Simulation summary

At the MACE-MPA-0 (machine-learned potential) level, BiSb3Nb4O16 (P1) shows a unit cell volume (Z = 1) of 351.3 Å³.

According to r2SCAN+D3(BJ), Al4O4I3Br (Cm) has a unit cell volume (24 atoms) of 457.1 Å³.

At the r²SCAN level, VFe14Ge (Cmmm) shows a volume of the conventional unit cell of 381.1 Å³ and a number of atoms in the cell of 32.

At the PBEsol level, NiAu (P4/nmm) shows a cell volume of 54.87 Å³ and a number of atoms in the cell of 4.

At the MACE-MPA-0+D3(BJ) (machine-learned potential) level, Hf2SnTiO8 (I-42m) shows a volume of the conventional unit cell of 262.0 Å³, a number of formula units Z of 2 and a volume per atom of 10.92 Å³.

According to PBEsol, LiAlSe2 (I-42d) has a unit-cell volume (16 atoms) of 366.2 Å³.

At the r²SCAN level, Rb2Ce(BO3)2 (R-3m) shows a cell volume (hexagonal axes, Z = 3) of 497.0 Å³.

According to RPBE, bcc Fe (Im-3m) has a unit cell volume of 23.41 Å³, a number of atoms in the cell of 2 and a volume per atom of 11.70 Å³.

According to r²SCAN, KNpO4 (P4/nmm) has a volume of the conventional unit cell (12 atoms) of 192.6 Å³.

According to r2SCAN+rVV10, Zr4CTe5 (C2/m) has a conventional cell volume of 497.4 Å³ and a number of formula units Z of 2.

At the PBEsol level, chalcopyrite NaPN2 shows a volume of the unit cell (16 atoms) of 173.7 Å³.

At the SevenNet-l3i5+D3(BJ) (machine-learned potential) level, SrO4Cl2 (Ccce) shows a cell volume V of 441.9 Å³ and a number of atoms in the cell of 28.

At the PBEsol level, CdRuPdIn (F-43m) shows a unit cell volume of 261.4 Å³ and a number of atoms in the cell of 16.

At the PBEsol level, CaRu2BSn2 (P4/mmm) shows a cell volume of 108.4 Å³ and a number of atoms in the cell of 6.

At the GAM level, PbMoF6 (R-3) shows a unit cell volume (hexagonal axes) of 450.7 Å³ and a number of formula units Z of 3.

At the HSE06 level, Ba4Ta2O9 (P63/m) shows a unit cell volume of 530.6 Å³ and a number of formula units Z of 2.

At the vdW-DF-cx level, Sr2CuWO6 (I4/m) (remark: doubtful) shows a volume of the conventional unit cell of 247.1 Å³ and a number of atoms in the cell of 20.

At the r2SCAN+rVV10 level, Na3VSe4 (P212121) shows a conventional cell volume (Z = 4) of 791.7 Å³.

At the r2SCAN+rVV10 level, Sr2TiSiO6 (P212121) shows a cell volume of 1066 Å³ and a number of formula units Z of 8.

At the LDA level, YAuSn (P63mc) shows a volume of the conventional unit cell of 133.8 Å³ and a number of atoms in the cell of 6.

According to r²SCAN, L12 MnNi3 (Pm-3m) has a unit cell volume (Z = 1) of 44.68 Å³ and a volume per atom of 11.17 Å³.

According to r²SCAN, YCu (Pm-3m) has a unit cell volume (Z = 1) of 41.51 Å³.

According to r²SCAN, ZrMnIr (Imma) has a volume of the conventional unit cell of 195.7 Å³, a number of formula units Z of 4 and a volume per atom of 16.31 Å³.

According to PBEsol, spinel Sn3N4 (Fd-3m) has a cell volume of 739.3 Å³ and a number of formula units Z of 8.